DFT results

| Crystal | Symmetry | Theory | Result |
|---|---|---|---|
| Fe2WO6 | P42/mnm | DFT-r2SCAN | total spin moment per formula unit 0.00 μB |
| Zr5Pb3Sb | P63/mcm | DFT-PBEsol | net moment per formula unit 0.00 μB |
| FePd2Se2 | Ibam | OFR2 | total magnetic moment per formula unit 0.00 μB |
| ScMn3Pt12 | P4/mmm | DFT-r2SCAN | total spin moment 13.69 μB/formula unit |